{"compound": "RbTlSbF5", "space_group": "Cm", "method": "r2SCAN+rVV10", "crystal density [g/cm³]": 5.91, "decomposition energy ΔE_d (compound minus competing phases) [meV atom⁻¹]": 13, "cohesive energy [eV/atom]": 3.86}
{"compound": "CaWO4", "space_group": "I41/amd", "experimental value": "CaWO4 (I41/a): density = 6060 kg/m³", "method": "r2SCAN", "crystal density [g/cm³]": 5.30, "decomposition energy ΔE_d (compound minus competing phases) [meV atom⁻¹]": 55, "cohesive energy [eV/atom]": 6.39}
{"compound": "4H-zinc sulfide", "system": "+1.5% biaxial strain in the (0001) plane, other dimensions held", "experimental value": "unstrained ZnS (phase not stated): hole mass = 0.59 m_e", "method": "PBE", "directionally averaged hole effective mass (harmonic mean) [m_e]": 0.406, "total energy per atom referenced to zero strain [meV atom⁻¹]": 4.563, "⟨σ_∥⟩ (tension positive) [GPa]": 2.384}
{"compound": "Nb3SnH2 (niobium tin hydride)", "space_group": "P42/mmc", "method": "r2SCAN", "crystal density [g/cm³]": 8.31, "decomposition energy ΔE_d (compound minus competing phases) [meV atom⁻¹]": -13, "cohesive energy [eV/atom]": 4.83, "total density of states (TDOS) at E_F [per eV per atom]": 0.31}
{"compound": "ZrZnGaAl", "space_group": "Pmmm", "method": "r2SCAN", "lowest principal value of ρ_e-ph at room temperature from the r2SCAN functional [μΩ cm]": 6.69, "ratio of the largest to the smallest principal resistivity calculated with r2SCAN": 1.14, "phonon-limited resistivity at 77 K from the Ziman formula (r2SCAN) [μΩ cm]": 0.88, "phonon-limited temperature coefficient of resistivity α (r2SCAN, 300 K) [% per K]": 0.38, "Drude relaxation time at room temperature (r2SCAN) [fs]": 20.8, "Drude plasma frequency calculated with r2SCAN [eV]": 5.74}
{"compound": "FeNi4P (iron nickel phosphide)", "space_group": "Pmn21", "method": "r2SCAN", "remark": "the magnetic order is undecided", "magnetic moment [μ_B/atom]": 0.00}
{"compound": "CaCu4P2", "space_group": "R-3m", "system": "compare: structure", "method": "PBE", "PBE-optimized volume [A^3/atom]": 15.06, "GGA-PBE formation energy E_form [eV/atom]": -0.421}
{"compound": "CoO(OH)·H2O", "space_group": "P1", "system": "no spin", "experimental value": "Co(OH)3 (phase not stated): density = 4.46 g/cm³", "method": "r2SCAN+rVV10", "crystal density [g/cm³]": 3.79, "cohesive energy [eV/atom]": 4.09}